{"compound": "LiFeAs2O7", "space_group": "C2, no. 5", "method": "r²SCAN+U", "AFM–PM transition temperature T_N [K]": 39, "MFA critical temperature T_c [K]": 70, "Curie–Weiss temperature [K]": -80, "measured": "Néel temperature = 35 K (approximate; incommensurate spiral order, neutron powder diffraction)"}
{"compound": "CsGdCdSe3", "space_group": "Cmcm, no. 63", "method": "r²SCAN+rVV10", "AFM–PM transition temperature T_N [K]": 3.5, "MFA critical temperature T_c [K]": 8.6, "Curie–Weiss temperature [K]": -8.6, "magnon bandwidth [meV]": 0.63, "spin-wave velocity v_sw (maximum) [km s⁻¹]": 0.35}
{"compound": "MnVF5", "space_group": "Immm, no. 71", "method": "r²SCAN+U", "AFM–PM transition temperature T_N [K]": 26, "MFA critical temperature T_c [K]": 71, "Curie–Weiss temperature [K]": -26, "magnon bandwidth [meV]": 21, "spin-wave velocity v_sw (maximum) [km s⁻¹]": 2.8, "slowest magnon speed [km s⁻¹]": 1.2}
{"compound": "Rb2CuBr4", "space_group": "P4/mmm, no. 123", "method": "r²SCAN+U+rVV10", "AFM–PM transition temperature T_N [K]": 42, "MFA critical temperature T_c [K]": 73, "Curie–Weiss temperature [K]": -73, "magnon bandwidth [meV]": 38, "spin-wave velocity v_sw (maximum) [km s⁻¹]": 30, "slowest magnon speed [km s⁻¹]": 4.4}
{"compound": "RbCrP2Se6S", "space_group": "C2", "method": "r²SCAN+rVV10", "AFM–PM transition temperature T_N [K]": 8.9, "MFA critical temperature T_c [K]": 17, "Curie–Weiss temperature [K]": -21}
{"compound": "AgTiWO6", "space_group": "C2/c, no. 15", "method": "DFT-r2SCAN", "AFM–PM transition temperature T_N [K]": 72, "MFA critical temperature T_c [K]": 114, "Curie–Weiss temperature [K]": -96, "magnon bandwidth [meV]": 75, "spin-wave velocity v_sw (maximum) [km s⁻¹]": 61, "slowest magnon speed [km s⁻¹]": 19}
{"compound": "FeGeOSe", "space_group": "Pca21, no. 29", "method": "r²SCAN+rVV10", "AFM–PM transition temperature T_N [K]": 166, "MFA critical temperature T_c [K]": 376, "Curie–Weiss temperature [K]": -3.1, "magnon bandwidth [meV]": 68, "spin-wave velocity v_sw (maximum) [km s⁻¹]": 11}
{"compound": "CsGdCdTe3", "space_group": "Cmcm, no. 63", "method": "r²SCAN+rVV10", "AFM–PM transition temperature T_N [K]": 3.0, "MFA critical temperature T_c [K]": 7.4, "Curie–Weiss temperature [K]": -7.4, "magnon bandwidth [meV]": 0.54, "spin-wave velocity v_sw (maximum) [km s⁻¹]": 0.37}